Calculated properties

| crystal | symmetry | functional | remark | result |
|---|---|---|---|---|
| molybdenum monocarbide | F-43m, No. 216 | PBEsol | - | cell volume 100.4 Å³; number of formula units Z 4; volume per atom 12.54 Å³ |
| Y2Fe3NiGe2Si2 | C2, No. 5 | r2SCAN | - | cell volume (Z = 2) 318.6 Å³; volume per atom 15.93 Å³ |
| HfNb2Si3Ge3 | C2, No. 5 | PBEsol | - | cell volume (18 atoms) 279.5 Å³ |
| Ba2ZrMnO6 | Fm-3m, No. 225 | MACE-MPA-0 (machine-learned potential) | not the ground state | cell volume (40 atoms) 552.1 Å³; volume per atom 13.80 Å³ |
| BaHCl | P4/nmm | PET-OMAD-S (machine-learned potential) | - | cell volume (Z = 2) 134.2 Å³ |
| SrTaSb2 | R-3m, No. 166 | mBEEF | - | cell volume (hexagonal axes) 330.1 Å³; number of atoms in the cell 12 |
| YAlO3 | R-3c | PBEsol | - | cell volume (hexagonal axes, Z = 6) 301.4 Å³; volume per atom 10.05 Å³ |
| SrCu3SbO5 | C2/m, No. 12 | r2SCAN | - | cell volume 588.8 Å³; number of formula units Z 4; volume per atom 14.72 Å³ |
| Ba2AuIn5 | Amm2 | r2SCAN | - | cell volume (Z = 2) 481.4 Å³ |
| Zr5SiN8 | R-3m | PBE | - | cell volume (hexagonal axes, 42 atoms) 541.0 Å³ |
| 2H-indium arsenide | - | PBEsol+D3(BJ) | - | cell volume 111.5 Å³; number of atoms in the cell 4 |
| Y2InGaO6 | P-6m2, No. 187 | LDA | - | cell volume (10 atoms) 128.8 Å³ |
| Al4B4AsP5Sb2 | P1, No. 1 | PBEsol | - | cell volume (16 atoms) 278.0 Å³ |
| scandium oxide | Pbcn, No. 60 | r2SCAN | - | cell volume 225.9 Å³; number of formula units Z 4 |
| SrSnO2 | Pmmn, No. 59 | BEEF-vdW | - | cell volume 180.3 Å³; number of atoms in the cell 8; volume per atom 22.54 Å³ |
| Cs2Ti3MnO9 | C2/m, No. 12 | PBE+U | - | cell volume 970.2 Å³; number of atoms in the cell 60 |